Simulation summary

With r²SCAN+rVV10, we obtain for Ba₃LaS₄ in #13 (for T = 300 K) (remark: metallic, and in good metals electrons carry most of the heat; the lattice part leaves out scattering by electrons, so may be too high) a lattice thermal conductivity along the a axis within a single 100 nm grain of 4.1 W m-1 K-1, a κL along b in a single 100 nm grain of 3.9 W m-1 K-1 and an intragranular κ_lat along the c axis (grain size 100 nm) of 4.4 W m-1 K-1.

Calculations on Ba₂GeAs₂P₂ in #24 (temperature: 600, bands: hse06, carriers: electrons, doping: 19) with phonons at Γ and the response to a field (r²SCAN) yield a total (electronic + ionic) dielectric constant passed to AMSET of 18.6 and an effective PO phonon energy ħω_PO of 16 meV.

With HSE06 hybrid DFT, we obtain for Mg₂CdSeS₂ (1 0 0) in #36 (MgS termination above MgS, from the bulk band edges) a surface ionization potential (IP) of 6.94 eV.

With DFT (PBEsol), we obtain for Li₄AgI₅ in #160 a c13 of 13.28 GPa, a c33 of 26.58 GPa, a c44 of 4.44 GPa, a ν_VRH of 0.375, a polycrystalline longitudinal elastic wave velocity vl of 2.499 km s⁻¹ and a speed of sound (shear waves, polycrystal) of 1.118 km s⁻¹.

Calculations on Sb3AsTe6 in P21/m with HSE06 hybrid DFT yield a computed smallest direct band-gap energy Eg,dir of 0.47 eV and a computed Eg (with SOC) of 0.28 eV.

Calculations on AgPtAuO₂ in #12 with r2SCAN meta-GGA yield a ρ of 12.41 g/cm3, a cohesive energy of the solid of 3.90 eV/atom and a DOS at the Fermi level of 0.064 per eV per atom.

With r2SCAN meta-GGA, we obtain for HfNiBi in Pmma a second-highest principal plasma energy divided by the highest of 0.54, a solar absorptivity of a planar surface of 45 %, a daylight transmittance at a film thickness of 200 nm of 0.00 %, a LSPR quality factor −ε′/ε″ (λ = 555 nm) of 0.00, a reflectance R at λ = 555 nm of 46 % and a polarization-dependent reflectance difference (555 nm) of 11 points.

Calculations on Y₂MnPt₃Ga₄ in #115 with r2SCAN meta-GGA yield a density of states at the Fermi energy including spin-orbit interaction of 0.54 per eV per atom.

Calculations on Ag₃RhF₇ in #8 with r2SCAN meta-GGA yield a silver 4d occupation number per atom of 9.8, an occupied Ag 4d band center relative to the Fermi level of -1.66 eV, a rhodium 4d occupation number per atom of 6.9, an occupied Rh 4d band center relative to the Fermi level of -2.53 eV, a fluorine 2p occupation number per atom of 5.6 and an occupied F 2p band center relative to the Fermi level of -4.46 eV.

With r2SCAN meta-GGA, we obtain for Ti₄W₂Ga₃C₃ in #15 a minimum W–C interatomic distance of 2.05 Å, a minimum Ti–C interatomic distance of 2.10 Å and a minimum W–Ga interatomic distance of 2.75 Å.

With HSE06 hybrid DFT, we obtain for KCuHF₆ in #1 a computed bandgap energy of 2.77 eV.

Calculations on Ta2Ni2Ga in Cmmm with r2SCAN meta-GGA yield a K0 of 205 GPa.

Calculations on ordered Ba₀.₅Ca₀.₅Si₂ in #191 with r2SCAN meta-GGA yield a computed bandgap energy of 0.00 eV.

With r2SCAN meta-GGA, we obtain for Co2NiPtAl4 in R-3m a density of electronic states at εF of 0.21 per eV per atom.

Calculations on Cs₂ScW₃O₁₂ in #166 with r2SCAN meta-GGA yield a total magnetic moment per atom of 0.06 μB per atom.

With r²SCAN+rVV10, we obtain for La₂BeSb₄ in #115 a L* (CIELAB colour) of 71, a redness (a*) of 2, a b* of 1 and a CIELAB chroma of 2.